Simulation summary

r2SCAN+U predicts that SrLaFe2O6 (Cm) has a density of 6.10 g/cm³ and an energy above competing phases of 13 meV/atom.
DFT (r2SCAN) gives Cs$_2$MnFeH$_6$ (I4/mmm) a density of 4.33 g/cm³ and a cohesive energy of 2.26 eV/atom.